compound & space group & method & result \\
\hline
Sr₂BeN₂ & No. 166 & r2SCAN & cell volume V (hexagonal axes) 304.6 Å³; number of atoms in the cell 15; volume per atom 20.31 Å³ \\
RbOH·2H2O & I4mm & r2SCAN+rVV10 & cell volume V (18 atoms) 169.2 Å³ \\